Calculated properties

Formula & Space group & Method & Magnitude of the Np spin magnetic moment with spin-orbit coupling [μB] & Total spin magnetic moment with spin-orbit coupling [μB per formula unit] \\
\hline
monoclinic NaLa2NpO6 & P2_1/c & r2SCAN+U & 1.66 & 1.89 \\